Calculations on Cr2PdAg2S6 [C2/m, No. 12] (for T = 600 K) with r2SCAN meta-GGA yield a Λ_median of heat-carrying phonons of 8.5 nm, a median vg of heat-carrying phonons of 2.5 km/s and a median heat-carrier lifetime of 3.3 ps.
With HSE06 hybrid DFT, we obtain for TaPrNaKO5 [P4/nmm, No. 129] an electronic part of the relative permittivity (εel) of 3.11, a RI of 1.76, a refractive index anisotropy (Δn) of 0.044, a normal-incidence reflectivity from ε∞ of 0.076 and an electronic dipole polarizability of 13.6 Å³ per formula unit.
Calculations on Ag2GdSi2 [I4/mmm, No. 139] with r2SCAN meta-GGA yield an unscreened Drude plasma frequency ħω_p of 4.15 eV, a lowest principal unscreened plasma frequency of 3.81 eV, a lowest plasmon frequency of 14.76 eV, a total solar absorptance of an opaque surface of 47 %, a visible light transmittance of a 10 nm film of 28 % and a bandwidth of hyperbolic dispersion of 0.00 eV.
With r2SCAN+rVV10, we obtain for Cs5AsP4Se12 [P42/m, No. 84] a me* in the ab plane of 14 m_e and an electron m* (∥ c) of 1.0 m_e.